DFT results

## Ba2Cu2O3 (C2/m), neutral O vacancy, site 2a at 0 0 0, O-rich
r²SCAN results
E_f (unrelaxed): 5.31 eV
change in total magnetization: 0.0 Bohr magnetons

## In3Ga4Sn4 (Amm2)
r²SCAN results
dNN(Ga–Ga): 2.72 Å
nearest-neighbour Ga–Sn distance: 2.90 Å
nearest-neighbour In–Ga distance: 3.03 Å

## MgP₂O₆ (C2/c, monoclinic), N atom occupying an O lattice site, crystallographic site 8f, atomic coordinates (0.08, 0.11, 0.15)
HSE06 results
(1-/0) defect level above the top of the valence band: 2.38 eV
(1-/0) defect level below the bottom of the conduction band: 5.36 eV

## Sr₂BaS₃ (P3̄m1, trigonal)
r²SCAN+rVV10 results
electron DOS mass mde: 1.1 m_e
effective conduction band density of states (300 K): 2.8e+19 cm^-3
energy separation between the two lowest conduction bands: 1.64 eV
hole mass: 0.96 m_e
density-of-states mass md* for holes: 1.6 m_e
effective density of states for holes at T = 300 K: 5e+19 cm^-3

## Ni₂BaP₃ (Cmcm, orthorhombic)
r²SCAN results
intraband plasma frequency: 3.27 eV
RMS Fermi velocity: 5.18 ×10⁵ m/s
interconnect figure of merit ρλ: 25.6 ×10⁻¹⁶ Ω m²
ωp,min: 1.54 eV
max. plasma freq.: 4.15 eV
ρλ product along the best axis: 16.9 ×10⁻¹⁶ Ω m²

## SrP₅ (P2₁/m, monoclinic)
r²SCAN results
ΔHf: -0.49 eV per atom

## Ga₂IrLa₆ (P6̄2m, hexagonal)
GGA-PBEsol results
mean atomic volume: 27.8 Å^3/atom

## GaAs
the study of doping limits (r²SCAN, against HSE06's band edges) results
n-type Fermi-level limit below EC: -0.34 eV
Fermi-level limit for hole doping, measured upward from the top of the valence band: -0.92 eV

## AuIrZr₆ (I4/mmm, tetragonal)
r²SCAN results
hyperbolic spectral bandwidth Δ(ħω): 0.00 eV
average interband dielectric loss factor ε″ over the 800–2500 nm band: 56

## As₂Se₅ (P1̄, triclinic)
r²SCAN results
volumetric mass density: 3.99 g/cm^3
energy relative to competing phases: 47 meV atom⁻¹
energy of cohesion: 2.68 eV per atom
expt.: As2Se5 (amorphous, glass): density 4.53 g/cm³

## RhLiF₅ (C2/c, monoclinic)
r²SCAN results
effective mass of electrons in the [101] direction: 9.1 m_e
effective electron mass in the b direction: 16 m_e

## rock-salt CoO (Fm-3m), +1.6% biaxial strain in the (110) plane, other dimensions held
HSE06 results
remark: not the ground state
highest spin magnetic moment among all atomic sites: 2.715 Bohr magnetons
expt.: unstrained CoO (Fm-3m): ordered moment 3.8 μB (for Co, bulk)

## SnBa₅Te₆ (C2/m, monoclinic), Sn antisite on the Te site, on the 4i (0.26, 0, 0.74) site
r²SCAN+rVV10 with HSE06 band edges results
remark: further charges may be stable
no. of unpaired electrons for defect charge +4: 0.00
no. of unpaired electrons for defect charge +2: 0.00
no. of unpaired electrons for defect charge 0: 2
no. of unpaired electrons for defect charge -1: 1
no. of unpaired electrons for defect charge -2: 0.00

## TiNb₃O₆(112̄0) (R3̄) covered by NiSi(001) (Pnma)
r²SCAN+rVV10 with HSE06 band edges results
remark: this method failed a lab check: a barrier's change between two metals on one substrate
Ec − EF at the interface: 0.43 eV
EF − Ev at the interface: 0.92 eV

## YbHCl (P4/nmm)
r²SCAN results
ΔHf: -1.70 eV per atom

## Mg4Ni6Ge2AsO16 (R3m), double counting: following, bands: r2scan, kelvin: 600, wavelength: 5000
r²SCAN+DMFT at 600 K with no U on the anions, paramagnetic results
DMFT energy of the lowest plasmon for the most conductive or the average polarisation: 1.20 eV

## FeSi₄As₄ (P1, triclinic)
r²SCAN results
shear modulus: 81.2 GPa
elastic modulus: 191 GPa
Poisson's ratio: 0.18
volumetric mass density: 4.81 g/cm^3
modulus of hydrostatic compression: 99.4 GPa
elastic anisotropy index Aᵁ: 0.37

## Nb₃PbS₆ (P6₃/mcm, hexagonal), n-type carriers
r²SCAN + SOC results
remark: The undoped crystal's own electrons and holes change the coefficient by 10 μV/K or more up to 10²¹ per cm³ at 300 K, up to 10²¹ at 600 K and up to 10²¹ at 900 K, and the second set's often at heavier doping and lower temperature too. Those values, of which some even have their sign reversed, hang on the overlap, and on giving electrons and holes the same relaxation time. r2SCAN can close a real gap. HSE06 gives these bands no gap
thermoelectric power at 300 K and a carrier density of 1e+18 cm⁻³: 15 μV K⁻¹
thermoelectric power at 300 K and a carrier density of 1e+19 cm⁻³: 15 μV K⁻¹
thermoelectric power at 300 K and a carrier density of 1e+20 cm⁻³: 15 μV K⁻¹
thermoelectric power at 300 K and a carrier density of 1e+21 cm⁻³: 20 μV K⁻¹

## AlNiF₆ (C2/m, monoclinic)
RPA@r²SCAN results
ΔHf: -2.65 eV per atom

## PtAg5 (P4/mmm)
rSCAN results
remark: doubtful: it includes the strain energy of another functional's geometry
ΔHf: -0.01 eV per atom

## β-Ga₂O₃, Ta hopping between interstitial positions, 3+ charge state
r²SCAN results
remark: In r2SCAN a form with the displaced host atom further from the guest, or the host further rearranged, lies up to 0.5 eV below the lowest compact form; this method missed its lab check
migration barrier along [0 0 1]: 1.30 eV

## GaTi₂C MAX phase, 300 K
r²SCAN results
remark: metallic, and in good metals electrons carry most of the heat; the lattice part leaves out scattering by electrons, so may be too high
electron thermal conductivity ke at 300 K (WF law): 50 W m⁻¹ K⁻¹
phonon thermal conductivity: 16 W m⁻¹ K⁻¹
monoisotopic lattice thermal conductivity: 17 W m⁻¹ K⁻¹
κL at 100 nm grain size: 8.3 W m⁻¹ K⁻¹
thermal diffusivity of the lattice: 6.7 mm²/s
ρc_v: 2.42 MJ/(m³ K)
anharmonic phonon line width in % of frequency (heat-capacity-weighted average): 1.1

## Na2BeCl4 (Pnma)
r²SCAN shifted to the HSE06 gap results
index of refraction along a at a wavelength of 589 nm: 1.60
refractive index along the b axis at 589 nm: 1.60
refractive index for 589 nm light polarised parallel to the c-axis: 1.61

## YTe2Se (Cmcm)
r²SCAN+rVV10 results
remark: metallic, and in good metals electrons carry most of the heat
charge-carrier thermal conductivity LσT at 300 K calculated with r²SCAN: 38 W m⁻¹ K⁻¹
B/G ratio: 1.86
longitudinal elastic wave velocity (vl): 3.68 km s⁻¹
vt: 2.06 km s⁻¹
average sound velocity: 2.29 km s⁻¹
θD: 225 K
minimal lattice thermal conductivity (k_min): 0.47 W m⁻¹ K⁻¹